crystal & space group & theory & result \\
\hline
orthorhombic Ir$_{5}$NbTi$_{6}$ & Immm, #71 & r2SCAN & average Bader charge of Ti 1.45 e; average Bader charge of Nb -0.12 e; average Bader charge of Ir -1.72 e \\
rhombohedral GaCo$_{2}$Ca & R$\bar{3}$m, #166 & r2SCAN & average Bader charge of Ca 1.38 e; average Bader charge of Co -0.54 e; average Bader charge of Ga -0.30 e \\